We ran r2SCAN on ErCo4B (P6/mmm) and found that its μ_net without 4f moments is 4.5 μB per formula unit, its μ₀M (excl. 4f moments) is 0.72 T and its percent spin polarization at the Fermi level excluding 4f moments is -30.

When BaMgIn2Ge (Imm2) is calculated with r2SCAN, the elastic stiffness C11 is 87.2 GPa, the elastic stiffness C12 is 21.9 GPa, the elastic stiffness C13 is 29.8 GPa, the elastic stiffness C22 is 63.8 GPa, the elastic stiffness C23 is 32.1 GPa and the elastic stiffness C33 is 70.1 GPa.

We ran r2SCAN on rhombohedral BaTiO3 (remark: signs depend on the cell's orientation) and found that its ionic part of the EO coefficient r33 is -21.2 pm/V, its ionic part of the EO coefficient r51 is -16.9 pm/V, its ionic part of the EO coefficient r13 is -9.74 pm/V and its ionic part of the EO coefficient r22 is 3.10 pm/V.

When C4H14N2O11S2U (C2/c) is calculated with r2SCAN+rVV10, the shear modulus μ is 13.7 GPa, the E-modulus is 36.6 GPa, the Poisson's ratio is 0.34, the D_calc is 3.02 g/cm3, the B is 33.7 GPa and the universal elastic anisotropy index is 2.2.

We ran r2SCAN+U shifted to the HSE06 gap on orthoferrite YbFeO3 (Pnma) and found that its refractive index at 589 nm for light polarized along a is 2.19, its refractive index for 589 nm light polarised parallel to the b-axis is 2.16 and its refractive index along the c axis at 589 nm is 2.13.

When BaMg5Cu2 (Immm) is calculated with r2SCAN, the bare intraband plasma frequency ħω_p is 5.06 eV, the lowest principal unscreened plasma frequency is 4.53 eV, the energy of the lowest plasmon mode is 9.66 eV, the localised surface plasmon Q factor (−ε1/ε2) for 633 nm light is 1.2, the opaque-surface solar absorptance α_sol is 25 % and the fraction of daylight transmitted by a 10-nm-thick film is 34 %.

When TiWMoMn (F-43m) is calculated with r2SCAN, the L* value is 81, the a* (CIELAB colour) is -1, the CIE b* is -1 and the metric chroma C*ab is 2.

When Al2W3O12 (Pbcn) is calculated with r2SCAN, the elastic stiffness C44 is 52.5 GPa, the elastic stiffness C55 is 35.4 GPa and the elastic stiffness C66 is 31.7 GPa.

When U4FeGa12 (Im-3m) is calculated with r2SCAN, the N(EF) including spin-orbit coupling is 0.46 per eV per atom.

We ran PBEsol+U on AgCr2BiF8 (I422) and found that its net magnetization is 0.67 μB/atom.

When Hf4Zn (I4/mmm) is calculated with r2SCAN, the reflectance at 450 nm is 46 %, the reflectance at 550 nm is 50 %, the reflectance at 633 nm is 51 % and the reflectance at 650 nm is 52 %.

We ran HSE06 on double perovskite Ba2CuOsO6 (remark: doubtful: the run may have ended in a false, metastable or unconverged electronic or spin state) and found that its net magnetization is 0.30 μB/atom.

When the neutral Mg vacancy in MgZn2-type BaMg2 (Mg-rich growth conditions) is calculated with r2SCAN+rVV10, the ΔEf is 0.92 eV.

We ran r2SCAN on Hf2AgIn3 (P4/mmm) and found that its electron occupation of the 5d subshell per hafnium atom is 3.1, its centre of gravity of the occupied Hf 5d states with respect to the Fermi energy is -1.88 eV, its electron occupation of the 4d subshell per silver atom is 9.8, its centre of gravity of the occupied Ag 4d states with respect to the Fermi energy is -5.50 eV, its electron occupation of the 5s subshell per indium atom is 1.1 and its centre of gravity of the occupied In 5s states with respect to the Fermi energy is -6.43 eV.

We ran HSE06 with spin–orbit coupling on holes in In4AsP3 (Amm2) and found that its Seebeck coefficient α for a doping density of 1e+18/cm³ at 600 K is 580 μV K⁻¹, its Seebeck coefficient α for a doping density of 1e+19/cm³ at 600 K is 384 μV K⁻¹, its Seebeck coefficient α for a doping density of 1e+20/cm³ at 600 K is 206 μV K⁻¹ and its Seebeck coefficient α for a doping density of 1e+21/cm³ at 600 K is 79 μV K⁻¹.

We ran HSE06 on W2MoTe2Se4 (P3m1) and found that its theoretical Eg is 0.78 eV.

When Pnma Ni2Si(001) on I-42d SiO2(100), fit 2 is calculated with r2SCAN+rVV10 with HSE06 band edges (remark: this method failed a lab check: a barrier's change between two metals on one substrate), the n-type SBH is 3.45 eV and the p-type SBH is 4.38 eV.

We ran r2SCAN on the (001) facet of β-TiFeH (Pmma) (terminated by half a layer of H, with Ti beneath) and found that its local magnetic moment of the topmost Ti atoms is 0.60 μB and its local magnetic moment of the topmost Fe atoms is 2.02 μB.

When the Nb(110)–corundum-type Al2O3(01−12) interface is calculated with r2SCAN+rVV10 (remark: this method failed a lab check: a work of adhesion's change between two substrates), the work of separation is 1.92 J m⁻², the work of adhesion Wad (at most 2γ_metal) is 1.92 J m⁻² and the contact angle (CA) is 103 °.

We ran r2SCAN on MnRu5Ga6 (Immm) and found that its ⟨V_Bader⟩(Mn) is 11.5 Å³, its ⟨V_Bader⟩(Ru) is 16.7 Å³ and its ⟨V_Bader⟩(Ga) is 11.4 Å³.

When Ca3Ni2Al7 (R-3m) is calculated with r2SCAN, the bulk modulus K is 75 GPa.

When the Ni(001)–YTaO4(−111) interface is calculated with r2SCAN+rVV10 (remark: this method failed a lab check: a work of adhesion's change between two substrates), the work of separation is 1.41 J m⁻², the work of adhesion Wad (at most 2γ_metal) is 1.41 J m⁻² and the contact angle (CA) is 121 °.

We ran r2SCAN+rVV10 on ZnNb2SbTe3 (Pm) and found that its theoretical Eg is 0.00 eV.

When GdBrF2 (R-3m) is calculated with r2SCAN+rVV10, the energy above the hull (EAH) is 0.0 meV per atom, the cohesive energy per atom is 5.59 eV/atom and the D_calc is 6.34 g/cm3.